Simulation summary

Ba2SnPbO6 [P4/mmm]; SevenNet-l3i5 (machine-learned potential); formation energy -1.9 eV/atom
Ba2AlV2F11 [P32]; r2SCAN+U; formation energy -3.7 eV/atom
hexagonal C1 Hf1 Mn1 [P-62m], -2.4% biaxial strain in the (0001) plane, other dimensions held; r2SCAN; mean distance to the nearest neighbour 2.242 Å; shortest distance from Mn to its first shell of neighbours 2.106 Å; longest distance from Mn to its first shell of neighbours 2.610 Å
CaAgVO4 [Pnma], electrons; r2SCAN + SOC; Seebeck coefficient at 900 K (doping 1e+18 per cm³) -755 μV/K; Seebeck coefficient at 900 K (doping 1e+19 per cm³) -557 μV/K; Seebeck coefficient at 900 K (doping 1e+20 per cm³) -360 μV/K; Seebeck coefficient at 900 K (doping 1e+21 per cm³) -172 μV/K
La2Au4Al3Si [P-4m2]; r2SCAN; field gradient Vzz (La) 5.29 ×10²¹ V/m²; field gradient's asymmetry (La) 0.71; quadrupole coupling size (La) 26.3 MHz; highest NQR line (La) 5.34 MHz; field gradient Vzz (Si) -2.10 ×10²¹ V/m²; field gradient's asymmetry (Si) 0.00
monoclinic C₈H₃₂B₆CrO₂ [P2₁/c], at 3 GPa; r2SCAN+rVV10 (remark: not the ground state; doubtful: the run may have ended in a false, metastable or unconverged electronic or spin state); density 1.366 g/cm³; shortest distance from Cr to its first shell of neighbours 1.730 Å
orthorhombic Ag2 Se3 Sn1 [Imm2]; r2SCAN+rVV10; wavelength (dip in reflectance) 480 nm; reflectance (dip in reflectance) 23 %
tetragonal B1 Ba1 Ir1 [P4/nmm]; r2SCAN+rVV10; elastic constant (C11) 177 GPa; elastic constant (C12) 58.7 GPa; elastic constant (C13) 11.3 GPa; elastic constant (C33) 50.7 GPa; elastic constant (C44) 6.2 GPa; elastic constant (C66) 88.3 GPa
tetragonal Co1 Ga5 Mg1 [P4/mmm]; r2SCAN; unscreened plasma energy of free electrons 5.64 eV; least unscreened plasma energy over polarisations 5.53 eV; lowest plasmon 14.51 eV; plasmonic quality −ε1/ε2 at 633 nm 0.21; sunlight absorbed by an opaque piece 32 %; daylight through a 10 nm film 13 %
orthorhombic Ti1 W5 [Cmmm]; r2SCAN; colour CIELAB (L*) 79; colour CIELAB (a*) 1; colour CIELAB (b*) 3; colour CIELAB (C*) 3
tetragonal thorium nitride iodide (ThNI) [P4/nmm], at 600 K; r2SCAN+rVV10; lattice thermal conductivity (a) 5.8 W/(m K); lattice thermal conductivity (b) 5.8 W/(m K); lattice thermal conductivity (c) 0.53 W/(m K)
trigonal Br4 Cl3 S1 Ti3 [P3]; r2SCAN+U+rVV10; effective density of valence states at 300 K 6.7e+20 per cm³; distance to the next valence band of its spin 0.03 eV; distance to the valence top of the other spin 1.10 eV
Ta2WMo3 [Amm2]; the Boltzmann equation for a metal (r2SCAN, scaled by Ziman's formula, with PBEsol's spin-orbit correction); phonon-limited resistivity at 77 K by Ziman's formula in r2SCAN, with any correction for spin-orbit coupling 0.58 μΩ cm
monoclinic B3 N4 Ti1 [Pm]; HSE06; volume 8 Å³/atom
tetragonal Ag2 Se4 Si1 Zn1 [I-4]; r2SCAN + SOC; undoped Seebeck coefficient with scattering by density of states (900 K) -698 μV/K
CoSe [P-3m1], neutral Se vacancy, 36-atom cell, Co-rich; r2SCAN+rVV10 (remark: doubtful: the cells may be in different spin or electronic states, so their differences needn't come from the stated change); formation energy 1.5 eV
monoclinic P2 S7 [P2₁/c], holes; HSE06 + SOC; Seebeck coefficient at 900 K (doping 1e+18 per cm³) 720 μV/K; Seebeck coefficient at 900 K (doping 1e+19 per cm³) 522 μV/K; Seebeck coefficient at 900 K (doping 1e+20 per cm³) 324 μV/K; Seebeck coefficient at 900 K (doping 1e+21 per cm³) 136 μV/K
tetragonal Pb1 Pd8 [I4/mmm], (301) slab; r2SCAN; surface energy 1.3 J/m2
Ag2MgSiSe3S [Cm], Se on S's site, in the growth that favours it most; r2SCAN with HSE06 band edges (remark: Its formation energy is below zero at every Fermi level, so either the crystal takes up this defect in bulk, or a competing phase that would limit it isn't listed); formation energy with Fermi level at valence band top (charge 0) -0.13 eV
scheelite-type CaMoO4 [I41/a]; vdW-DF3-opt1; elastic constant C33 133.1 GPa; elastic constant C44 35.94 GPa; Poisson's ratio (Hill average) 0.303; longitudinal speed of sound in a polycrystal 5.656 km/s; transverse speed of sound in a polycrystal 3.005 km/s; elastic Debye temperature 428.1 K [lab value: C33 = 126.5 GPa (tetragonal, single crystal, 298 K), C44 = 36.9 GPa (tetragonal 4/m, single crystal), Poisson's ratio = 0.29, longitudinal speed of sound = 5.601 km/s (tetragonal, single crystal, 298 K, Hill average of single-crystal constants, adiabatic, ultrasonic pulse), transverse speed of sound = 3.06 km/s (293 K, Hill average from single-crystal elastic constants), Debye temperature = 432.8 K (298 K, from elastic constants, Hill average from single-crystal elastic constants, ultrasonic pulse)]
monoclinic Pd3 Se12 Ta4 [C2/m]; r2SCAN+rVV10; mean Bader basin volume (Pd) 17.1 Å³; mean Bader basin volume (Ta) 13.1 Å³; mean Bader basin volume (Se) 26.5 Å³
tetragonal Ba2 O6 Ta1 Ti1 [P4/mmm]; SCAN+rVV10; density of states within about 0.2 eV of the Fermi level 0.226 states/eV per atom
amorphous Zr₆₃Ti₂₇Al₁₀ (at.%); r2SCAN (remark: a learned potential made the glass); harmonic heat capacity (100 K) 0.227 J/(g K); harmonic heat capacity (150 K) 0.279 J/(g K); harmonic heat capacity (200 K) 0.303 J/(g K); harmonic heat capacity (250 K) 0.316 J/(g K); harmonic heat capacity (300 K) 0.323 J/(g K); harmonic heat capacity (400 K) 0.331 J/(g K)
trigonal Sn1 Te6 Ti2 [P-31m]; rVV10; volume 30 Å³/atom